DFT results

When Y2CoAl3 (R-3m, #166) is calculated with r²SCAN with spin–orbit coupling, the mL(Co) with spins along the a direction is 0.074 Bohr magnetons. We ran r2SCAN meta-GGA on Li5SbSe4 (Immm) and found that its Sb 5s orbital occupancy per atom is 1.9, its occupied Sb 5s band centre relative to the VBM is -8.23 eV, its Sb 5p orbital occupancy per atom is 2.4, its Se 4p orbital occupancy per atom is 5.1 and its occupied Se 4p band centre relative to the VBM is -2.46 eV. When NaYMnWO6 (P21) is calculated with r2SCAN meta-GGA, the cell volume per atom is 11.8 Å³/atom. We ran r2SCAN meta-GGA on Ni2IrGa3 (P4/mmm) and found that its cell volume per atom is 12.6 Å³/atom.